Computed values

Crystal	Space group	Functional	E_hull [meV atom⁻¹]	Atomisation energy per atom [eV per atom]	Density of states at the Fermi level [per eV per atom]	Sommerfeld constant without mass enhancement [mJ/(mol K²)]	Calculated density [g/cm3]
CaMg6Cu6	Immm	r2SCAN	42	2.83	0.40	12.3	4.34
Ca3MgZn3	C2/m, no. 12	r2SCAN	23	1.99	0.69	11.34	3.13